Computed values

trigonal CrSeTe (P3m1)
functional: v2-sregTM
total magnetic moment: 2.45 μB/formula unit

tetragonal ZnK3H5 (I4/mcm)
functional: r2SCAN meta-GGA
total magnetic moment: 0.00 μB per formula unit

tetragonal CrZrTiN3 (I4mm)
functional: HSE06 hybrid DFT
remark: another spin order may be lower
net magnetic moment: 2.80 μB per formula unit

orthorhombic Co2SrO3 (Cmmm)
functional: DFT (PBEsol)
remark: doubtful; another spin order may be lower
M_tot per f.u.: 2.69 μB

monoclinic Mo2WS6 (Cm)
functional: r2SCAN+D4
net magnetic moment: 0.00 μB/formula unit

rhombohedral Fe8MoHf3 (R3m)
functional: r2SCAN meta-GGA
magnetic moment per formula unit: 16.88 μB

SrCa4Se3 (I4mm)
functional: DFT (PBEsol)
magnetic moment per formula unit: 0.00 μB

hexagonal Mn2SbCl (P-6m2)
functional: DFT (PBE)
magnetic moment: 0.00 μB per formula unit

Ba2Sb2O7 (Imma)
functional: r2SCAN+rVV10
magnetic moment per formula unit: 0.00 μB

orthorhombic ScBiSe3 (Pnma)
functional: r2SCAN+rVV10
net magnetic moment: 0.00 μB/formula unit

β-PbCsI3
functional: r2SCAN+rVV10
M_tot per f.u.: 0.00 μB

KLaTe2 (P-3m1)
functional: r2SCAN+rVV10
net moment per formula unit: 0.00 μB

monoclinic Sn2ZnBa8 (C2/m)
functional: r2SCAN meta-GGA
net magnetic moment: 0.00 μB/formula unit

monoclinic Zn2Se3O7 (Cm)
functional: r2SCAN+rVV10
magnetic moment: 0.00 μB/formula unit

MoP (Pnma)
functional: r2SCAN meta-GGA
magnetic moment per formula unit: 0.00 μB

triclinic Ga16Cu15TlTe32 (P1)
functional: HSEsol
M_tot per f.u.: 0.00 μB